MgNiGa2 [Cmcm, No. 63], (112) facet, NM calculation | r2SCAN+rVV10 | work function 4.29 eV
Ta4MoFe [P4/mmm, No. 123], (100) facet, outermost layer a half layer of Ta2Mo, subsurface Ta2Fe | DFT (r2SCAN) | work function 3.49 eV
Ta6O [C2/m], (13-1) surface | DFT (r2SCAN) | work function 4.58 eV
MnPt6Zn5 [Cmmm, No. 65], (010) facet, t_film = 18.1 Å | DFT (r2SCAN) (remark: not the ground state) | work function 4.70 eV
Ca5Ag3 [I4/mcm, No. 140], (001) facet, outermost layer Ag, subsurface 2 Ca | DFT (r2SCAN) | work function 3.27 eV
Ca2Mn3CuGe4 [P-4m2], (100) surface, ending in CaMnCuGe2 over CaMn2Ge2 | DFT (r2SCAN) | work function 3.84 eV
Ba3RuO6 [C2/m, No. 12], (11-1) facet, outermost layer O, subsurface Ba | DFT (r2SCAN) | work function 3.50 eV
YCu2 [P6/mmm, No. 191], (10-11) facet | DFT (r2SCAN) | work function 3.51 eV
TiV2 [I4/mmm], (103) surface | DFT-PBEsol | work function 4.72 eV
Zr3GeO [Cmcm, No. 63], (100) facet, t_film = 5.3 Å | DFT (LDA) | work function 3.60 eV
ZrS [P4/nmm, No. 129], (001) facet, outermost layer S, subsurface Zr | DFT (r2SCAN) | work function 3.35 eV
Li2MgGa [P4/nmm, No. 129], (201) facet | DFT (r2SCAN) | work function 3.37 eV
TiW4B6 [Cmmm, No. 65], (001) facet, outermost layer W2B4, subsurface TiW2B2 | DFT (r2SCAN) | work function 5.00 eV
FeNi2Ge2As [Pnma, No. 62], (301) facet | DFT (r2SCAN) | work function 4.89 eV
FeNi3 [P63/mmc], (10-11) surface, ending in 2 Ni over FeNi | DFT (r2SCAN) | work function 4.46 eV
Sr3Mn2WO9 [P-3m1], (0001) surface, ending in half a plane of Mn over Sr | DFT (r2SCAN) | work function 2.40 eV
Ta4N5 [I4/m], (001) surface | DFT (r2SCAN) | work function 2.92 eV
TiCr2, (10-10) slab, film thickness ~8 Å | DFT (r2SCAN) | work function 4.05 eV
BaIr4Ge6 [I-42m, No. 121], (001) facet, t_film = 9.0 Å | DFT-PBEsol | work function 4.19 eV
Y6Rh5Cu [Cmmm, No. 65], (010) facet, t_film = 21.5 Å | hybrid DFT (HSE06) | work function 3.42 eV
Sc4GeS2 [Cmcm, No. 63], (023) facet | DFT (r2SCAN) | work function 3.13 eV
Fe3Pd4 [C2/m, No. 12], (31-1) facet | DFT (r2SCAN) | work function 4.68 eV
HfZrV2Se8 [C2/m, No. 12], two-dimensional structure, 2 monolayers | HSE12s (remark: doubtful: this k-mesh is coarse for a metal) | work function 6.37 eV
Ir2AuZn3 [Cmmm], (131) surface, ending in Ir2AuZn3 over Ir2AuZn3 | DFT (r2SCAN) | work function 5.04 eV
Sc4ZrO [C2/c, No. 15], (100) facet, outermost layer a half layer of Sc, subsurface Sc and Zr | DFT (r2SCAN) | work function 3.23 eV
Ag3O4, (010) slab, film thickness ~9 Å | DFT (r2SCAN) | work function 6.22 eV
GaIrO4 [I4_1md, No. 109], (101) facet, outermost layer Ga, subsurface O | DFT (r2SCAN) | work function 4.18 eV
LaRhSi2 [Cmcm, No. 63], (110) facet, outermost layer La, subsurface Si | DFT (r2SCAN) | work function 2.88 eV
CePdSb [P63/mmc], (11-20) surface, 9.1 Å film | DFT-PBEsol | work function 3.75 eV
Pt5In, (010) slab, approximately 8 Å thick, {110} in cubic notation, with palladium replacing the outermost platinum | DFT-PBEsol | work function 4.82 eV
CuGaTe2 [R3m, No. 160], (01-12) facet, outermost layer Cu, subsurface Ga | r2SCAN+rVV10 | work function 4.38 eV
FeSbTe [P2_1/c, No. 14], (010) facet | DFT (r2SCAN) | work function 4.61 eV